Simulation summary

Calculations on F on the O site (F_O) in barium copper oxide (BaCu2O2) (I41/amd) (at the allowed chemical potentials that minimize its formation energy) with r2SCAN with HSE06 band edges yield a defect formation energy at mid-gap of 2.49 eV.